{"formula": "Ta2O5", "sg": "Cmmm", "case": "at 3 GPa", "lab value": "Ta2O5 (phase not stated) at ambient pressure: linear thermal expansion coefficient 3.6 10⁻⁶/K, heat capacity 135 J/(mol K) (300 K, crystalline material), standard entropy 143.2 J/(mol K) (298 K)", "xc": "PET-OMAD-S (machine-learned potential)", "softest optical mode frequency at q = 0 (negative if unstable) [cm^-1]": 23.88, "α_V/3 (300 K) [×10⁻⁶ K⁻¹]": -1.880, "mean Gruneisen parameter ⟨γ⟩ (300 K)": -0.568, "C_p at 300 K [J/(mol K)]": 133.00, "entropy at 298.15 K [J/(mol K)]": 145.67}
{"formula": "Y4Sc3", "sg": "C2/m", "xc": "r²SCAN", "convex hull distance ΔE_hull [meV atom⁻¹]": 96, "cohesive energy per atom [eV/atom]": 3.98, "D(E_F) [per eV per atom]": 1.21, "Sommerfeld constant without mass enhancement [mJ/(mol K²)]": 20.02, "mass density [g/cm^3]": 3.90}
{"formula": "Y2InSi2", "sg": "P4/mbm", "xc": "r²SCAN", "convex hull distance ΔE_hull [meV atom⁻¹]": 8, "cohesive energy per atom [eV/atom]": 4.74, "D(E_F) [per eV per atom]": 0.31, "Sommerfeld constant without mass enhancement [mJ/(mol K²)]": 3.65, "mass density [g/cm^3]": 5.32}
{"formula": "Zn-substituted Au8Al3 (16 of 32 Au sites)", "xc": "r²SCAN", "remark": "it fails the test of stability", "volumetric change from elements to compound [%]": 4.59, "formation energy [eV/atom]": -0.2257, "signed distance to the convex hull of competing phases (negative if stable) [eV/atom]": 0.0912}
{"formula": "Ti2WFe5B2", "sg": "P4/mbm", "xc": "r²SCAN", "convex hull distance ΔE_hull [meV atom⁻¹]": 161, "cohesive energy per atom [eV/atom]": 5.54, "D(E_F) [per eV per atom]": 0.08, "Sommerfeld constant without mass enhancement [mJ/(mol K²)]": 1.8, "mass density [g/cm^3]": 8.99, "ΔH_f (incl. SOC) [eV/atom]": -0.238}
{"formula": "cubic perovskite BaSnO3", "xc": "r²SCAN", "phonon entropy at 50 K [J/(mol K)]": 8.5, "phonon entropy at 100 K [J/(mol K)]": 33.0, "phonon entropy at 200 K [J/(mol K)]": 82.0, "phonon entropy at 298 K [J/(mol K)]": 120.0, "phonon entropy at 600 K [J/(mol K)]": 198.5, "phonon entropy at 1000 K [J/(mol K)]": 260.0}
{"formula": "MgCo4P12O36", "sg": "P1", "xc": "r2SCAN+U", "convex hull distance ΔE_hull [meV atom⁻¹]": 23, "D(E_F) [per eV per atom]": 0.27, "Sommerfeld constant without mass enhancement [mJ/(mol K²)]": 33.4, "mass density [g/cm^3]": 3.27}
{"formula": "Na2NiZnO4", "sg": "P2/m", "case": "+2.4% uniaxial strain along [100]", "xc": "PBEsol+DMFT", "linear specific heat coefficient γ [mJ/(mol K²)]": 8.640}
{"formula": "BaCoInO4", "sg": "C2/c", "xc": "PET-OMat, harmonic, at constant volume, on a structure that the potential relaxed and DFT didn't", "harmonic heat capacity at 298 K by a learned potential [J/(mol K)]": 147.7}
{"formula": "Ba2AgAs", "sg": "Fm-3m", "xc": "r2SCAN+rVV10", "phonon entropy at 50 K [J/(mol K)]": 46.8, "phonon entropy at 100 K [J/(mol K)]": 102.0, "phonon entropy at 200 K [J/(mol K)]": 166.8, "phonon entropy at 298 K [J/(mol K)]": 206.0, "phonon entropy at 600 K [J/(mol K)]": 275.2, "phonon entropy at 1000 K [J/(mol K)]": 326.0}
{"formula": "Ta3Mn8Mg", "sg": "P3m1", "case": "on the lattice of Ta3Mn8Zn", "xc": "PBEsol+DMFT", "linear specific heat coefficient γ [mJ/(mol K²)]": 44.81}
{"formula": "Rb3Np3SnSe8", "sg": "P2/m", "xc": "r2SCAN+rVV10", "convex hull distance ΔE_hull [meV atom⁻¹]": 25, "cohesive energy per atom [eV/atom]": 4.33, "D(E_F) [per eV per atom]": 0.19, "Sommerfeld constant without mass enhancement [mJ/(mol K²)]": 6.8, "mass density [g/cm^3]": 5.76, "ΔH_f (incl. SOC) [eV/atom]": -1.477}
{"formula": "LaY3Mg2", "sg": "P4/mmm", "xc": "r²SCAN", "convex hull distance ΔE_hull [meV atom⁻¹]": 28, "cohesive energy per atom [eV/atom]": 3.34, "D(E_F) [per eV per atom]": 1.01, "Sommerfeld constant without mass enhancement [mJ/(mol K²)]": 14.28, "mass density [g/cm^3]": 4.14}
{"formula": "TlCu6S4", "sg": "I4/mmm", "xc": "r²SCAN", "convex hull distance ΔE_hull [meV atom⁻¹]": 23, "cohesive energy per atom [eV/atom]": 3.65, "D(E_F) [per eV per atom]": 0.40, "Sommerfeld constant without mass enhancement [mJ/(mol K²)]": 10.4, "mass density [g/cm^3]": 6.46, "ΔH_f (incl. SOC) [eV/atom]": -0.247}
{"formula": "V3Ni4Pt", "sg": "I4/mmm", "xc": "r²SCAN", "convex hull distance ΔE_hull [meV atom⁻¹]": 101, "cohesive energy per atom [eV/atom]": 5.03, "D(E_F) [per eV per atom]": 0.91, "Sommerfeld constant without mass enhancement [mJ/(mol K²)]": 17.12, "mass density [g/cm^3]": 10.1, "ΔH_f (incl. SOC) [eV/atom]": -0.244}
{"formula": "ScMoC2", "sg": "P63/mmc", "xc": "r²SCAN", "convex hull distance ΔE_hull [meV atom⁻¹]": 6, "cohesive energy per atom [eV/atom]": 6.68, "D(E_F) [per eV per atom]": 0.69, "Sommerfeld constant without mass enhancement [mJ/(mol K²)]": 6.48, "mass density [g/cm^3]": 6.18}
{"formula": "Mg2CoIrAs2", "sg": "Ibam", "xc": "r²SCAN", "convex hull distance ΔE_hull [meV atom⁻¹]": 131, "cohesive energy per atom [eV/atom]": 3.92, "D(E_F) [per eV per atom]": 0.32, "Sommerfeld constant without mass enhancement [mJ/(mol K²)]": 4.50, "mass density [g/cm^3]": 7.62, "ΔH_f (incl. SOC) [eV/atom]": -0.407}
{"formula": "Y2ScMg", "sg": "Imm2", "xc": "r²SCAN", "convex hull distance ΔE_hull [meV atom⁻¹]": 52, "cohesive energy per atom [eV/atom]": 3.50, "D(E_F) [per eV per atom]": 1.10, "Sommerfeld constant without mass enhancement [mJ/(mol K²)]": 10.40, "mass density [g/cm^3]": 3.62}
{"formula": "Rb2NaBiF6", "sg": "P21/c", "case": "element: F", "xc": "r2SCAN, harmonic, at constant volume", "molar heat capacity at constant volume at 298 K (harmonic, r²SCAN) [J/(mol K)]": 232}
{"formula": "Sr2Pd3AgGe4", "sg": "P-4m2", "xc": "r²SCAN", "convex hull distance ΔE_hull [meV atom⁻¹]": 43, "cohesive energy per atom [eV/atom]": 4.02, "D(E_F) [per eV per atom]": 0.46, "Sommerfeld constant without mass enhancement [mJ/(mol K²)]": 10.8, "mass density [g/cm^3]": 7.35}
{"formula": "BaMgAu2In", "sg": "I-4m2", "xc": "r²SCAN", "convex hull distance ΔE_hull [meV atom⁻¹]": 22, "cohesive energy per atom [eV/atom]": 3.26, "D(E_F) [per eV per atom]": 0.55, "Sommerfeld constant without mass enhancement [mJ/(mol K²)]": 6.50, "mass density [g/cm^3]": 8.67, "ΔH_f (incl. SOC) [eV/atom]": -0.676}
{"formula": "PdTeSe", "sg": "Pmn21", "xc": "PBEsol+DMFT", "linear specific heat coefficient γ [mJ/(mol K²)]": 3.117}
{"formula": "PdNi2In", "sg": "P4/mmm", "xc": "PBEsol+DMFT", "linear specific heat coefficient γ [mJ/(mol K²)]": 26.424}
{"formula": "ZrCoAs", "sg": "Pnma", "xc": "r²SCAN", "convex hull distance ΔE_hull [meV atom⁻¹]": 35, "cohesive energy per atom [eV/atom]": 5.28, "D(E_F) [per eV per atom]": 0.19, "Sommerfeld constant without mass enhancement [mJ/(mol K²)]": 1.35, "mass density [g/cm^3]": 8.27}
{"formula": "LaZr2Cu", "sg": "P4mm", "xc": "r²SCAN", "convex hull distance ΔE_hull [meV atom⁻¹]": 80, "cohesive energy per atom [eV/atom]": 4.82, "D(E_F) [per eV per atom]": 0.70, "Sommerfeld constant without mass enhancement [mJ/(mol K²)]": 6.60, "mass density [g/cm^3]": 6.78}
{"formula": "Ba2RuH6", "sg": "Fm-3m", "xc": "GGA-PBEsol", "softest optical mode frequency at q = 0 (negative if unstable) [cm^-1]": 98.72, "α_V/3 (300 K) [×10⁻⁶ K⁻¹]": 15.13, "mean Gruneisen parameter ⟨γ⟩ (300 K)": 1.328, "C_p at 300 K [J/(mol K)]": 118.26, "entropy at 298.15 K [J/(mol K)]": 149.40}
{"formula": "TaAl28", "sg": "I-43m", "xc": "r²SCAN", "convex hull distance ΔE_hull [meV atom⁻¹]": 98, "cohesive energy per atom [eV/atom]": 3.69, "D(E_F) [per eV per atom]": 0.46, "Sommerfeld constant without mass enhancement [mJ/(mol K²)]": 31.3, "mass density [g/cm^3]": 3.31, "ΔH_f (incl. SOC) [eV/atom]": 0.048}
{"formula": "Mg15Co", "sg": "P-6m2", "xc": "r²SCAN", "convex hull distance ΔE_hull [meV atom⁻¹]": 64, "cohesive energy per atom [eV/atom]": 1.83, "D(E_F) [per eV per atom]": 0.35, "Sommerfeld constant without mass enhancement [mJ/(mol K²)]": 13.1, "mass density [g/cm^3]": 2.04}
{"formula": "ZrFeSi", "sg": "P4/nmm", "case": "double counting: fixed, bands: pbesol, kelvin: 600", "xc": "PBEsol+DMFT at 600 K with a fixed double counting", "relative DMFT spectral weight of the magnetic ions at the poorer gap edge (taken as 0 for no gap or a gap set by a wide band) [%]": 0.00, "electronic heat capacity coefficient by DMFT [mJ/(mol K²)]": 51.6}
{"formula": "Mn2MoGe", "sg": "I4/mmm", "xc": "r²SCAN", "convex hull distance ΔE_hull [meV atom⁻¹]": 109, "cohesive energy per atom [eV/atom]": 4.04, "D(E_F) [per eV per atom]": 0.51, "Sommerfeld constant without mass enhancement [mJ/(mol K²)]": 4.76, "mass density [g/cm^3]": 8.11}
{"formula": "MoP", "sg": "Pnma", "xc": "r²SCAN", "softest optical mode frequency at q = 0 (negative if unstable) [cm^-1]": 164.0, "α_V/3 (300 K) [×10⁻⁶ K⁻¹]": 7.278, "mean Gruneisen parameter ⟨γ⟩ (300 K)": 1.700, "C_p at 300 K [J/(mol K)]": 44.62, "entropy at 298.15 K [J/(mol K)]": 46.32}
{"formula": "La8Au2Al", "sg": "Imm2", "xc": "r²SCAN", "convex hull distance ΔE_hull [meV atom⁻¹]": 47, "cohesive energy per atom [eV/atom]": 4.20, "D(E_F) [per eV per atom]": 0.97, "Sommerfeld constant without mass enhancement [mJ/(mol K²)]": 25.2, "mass density [g/cm^3]": 7.33, "ΔH_f (incl. SOC) [eV/atom]": -0.404}